Calculated properties

Within r2SCAN+rVV10, La3Te4(100) (I-43d) (a half layer of La termination above 2 Te) is found to have a mean of the two principal surface stresses (tension positive) of 0.6 N/m. Mg3Rh4Sb(10-11) (R-3m) (a half layer of Mg termination above Rh, Mg, Rh and Sb) was studied in DFT-r2SCAN, where its mean of the two principal surface stresses (tension positive) equals 1.3 N/m. Within DFT-r2SCAN, EuNiSi2(110) (Cmcm) (Eu termination above Si) is found to have a mean of the two principal surface stresses (tension positive) of 1.4 N/m. The (010) surface of C8H9CoNO6 (P-1) (ending in N over H) was studied in r2SCAN+rVV10, where its mean of the two principal surface stresses (tension positive) equals 0.6 N/m. Within DFT-r2SCAN, the (102) surface of famatinite Cu3SbS4 (I-42m) (ending in S over Cu3SbS2) is found to have a mean of the two principal surface stresses (tension positive) of 0.5 N/m. Within DFT-r2SCAN, the (001) surface of Sn2OF5 (C2/m) (ending in half a plane of Sn over F) is found to have a mean of the two principal surface stresses (tension positive) of 0.2 N/m. Within DFT-r2SCAN, TbZn3(001) (Pnma) (Tb termination above Zn) is found to have a mean of the two principal surface stresses (tension positive) of 0.6 N/m. Within r2SCAN+rVV10, MgHg2Te3(110) (Cmc2_1) (MgHgTe2 termination above Hg2Te2) is found to have a mean of the two principal surface stresses (tension positive) of 0.3 N/m. The (010) surface of TiCoB3 (Cmcm) (ending in Co over B) was studied in DFT-r2SCAN, where its mean of the two principal surface stresses (tension positive) equals 3.0 N/m. BaInGa(001) (C2/m) (Ba termination above In) was studied in DFT-r2SCAN, where its mean of the two principal surface stresses (tension positive) equals 1.1 N/m. KAu(SO4)2(110) (C2/c) (K termination above 2 O) was studied in DFT-r2SCAN, where its mean of the two principal surface stresses (tension positive) equals 0.1 N/m. Within DFT-r2SCAN, HoCo3Cu2(10-11) (P6/mmm) (a half layer of Co termination above Cu) is found to have a mean of the two principal surface stresses (tension positive) of 0.6 N/m. As4Se2S3(010) (C2/c) (S termination above Se2S2) was studied in r2SCAN+rVV10, where its mean of the two principal surface stresses (tension positive) equals -0.1 N/m. Mg2PdO4(110) (Cmmm) (a half layer of Mg termination above 2 O) was studied in DFT-r2SCAN, where its mean of the two principal surface stresses (tension positive) equals -1.1 N/m. Within DFT-r2SCAN, La3Nb2N5Se2(103) (I4/mmm) (a half layer of La termination above Se) is found to have a mean of the two principal surface stresses (tension positive) of 2.3 N/m. Sr3Al2Sn2(001) (Immm) (Sr termination above Sn) was studied in DFT-r2SCAN, where its mean of the two principal surface stresses (tension positive) equals 0.6 N/m. Within DFT-r2SCAN, CaLaRh2N2(100) (P-4m2) (a half layer of CaLaN termination above Rh2N) is found to have a mean of the two principal surface stresses (tension positive) of 1.0 N/m. The (301) surface of Al8Si (I4/mmm) (ending in Al8Si over Al8Si) was studied in DFT-r2SCAN, where its mean of the two principal surface stresses (tension positive) equals 2.2 N/m. Within DFT-r2SCAN, C14 HfAl2(10-10) (P6_3/mmc) (a half layer of Al termination above 2 Al and Hf2Al) is found to have a mean of the two principal surface stresses (tension positive) of 2.1 N/m. Within r2SCAN+rVV10, CaMg2Sb2(10-12) (P-3m1) (a half layer of Ca termination above Mg) is found to have a mean of the two principal surface stresses (tension positive) of 0.1 N/m. Within r2SCAN+rVV10, Cd(NH3)2B6O10N2H6(010) (Fdd2) (H termination above N) is found to have a mean of the two principal surface stresses (tension positive) of 0.1 N/m. Within r2SCAN+rVV10, Y6GaTe5(010) (C2/m) (Te termination above Te and 2 Y) is found to have a mean of the two principal surface stresses (tension positive) of 0.9 N/m. Within r2SCAN+rVV10, Mg2HgZn2Se5(1110) (I-4m2) (Mg2HgZn2Se5 termination above Mg2HgZn2Se5) is found to have a mean of the two principal surface stresses (tension positive) of 0.2 N/m. Sm2Ta2O7Cl2(001) (C2/m) (O termination above SmO2) was studied in DFT-r2SCAN (remark: 4f levels left out), where its mean of the two principal surface stresses (tension positive) equals 1.1 N/m. Within DFT-r2SCAN, SrPt3Al2(0001) (P6/mmm) (a half layer of SrAl2 termination above 3 Pt) is found to have a mean of the two principal surface stresses (tension positive) of 1.3 N/m. Mg2HgCdS4(102) (I-42m) (Mg2HgCdS4 termination above Mg2HgCdS4) was studied in DFT-r2SCAN, where its mean of the two principal surface stresses (tension positive) equals 0.1 N/m. Mg4Ag2In5(001) (P2/m) (a half layer of In termination above MgIn) was studied in DFT-r2SCAN, where its mean of the two principal surface stresses (tension positive) equals 1.7 N/m. Within DFT-r2SCAN, Sr2Al(20-1) (C2/m) (Sr termination above Sr) is found to have a mean of the two principal surface stresses (tension positive) of 0.2 N/m. Within DFT-r2SCAN, the (100) surface of LaMgRh (Pnma) (ending in half a plane of Mg over half a plane of Mg and La) is found to have a mean of the two principal surface stresses (tension positive) of 1.5 N/m. Within DFT-r2SCAN, LaY4In5(110) (P4/mmm) (LaY4In5 termination above LaY4In5) is found to have a mean of the two principal surface stresses (tension positive) of 1.4 N/m. Within DFT-r2SCAN, tantalum dioxide(302) (Pbca) (0.125 O (out of TaO2) termination above a half layer of TaO2, TaO1.875 (out of TaO2) and TaO2) is found to have a mean of the two principal surface stresses (tension positive) of 0.6 N/m. BaCaVO(PO4)2(100) (P2_1/c) (a half layer of O termination above a half layer of O and O) was studied in r2SCAN+U, where its mean of the two principal surface stresses (tension positive) equals 0.7 N/m.